DFT results

La2ZnScSe5 (space group Cmc21) / r²SCAN / N_5d(EF) of La in states/(eV·La atom) 0.44 / N_4f(EF) of La in states/(eV·La atom) 0.17 / N_3d(EF) of Zn in states/(eV·Zn atom) 0.001 / N_3d(EF) of Sc in states/(eV·Sc atom) 0.63 / N_4p(EF) of Se in states/(eV·Se atom) 0.029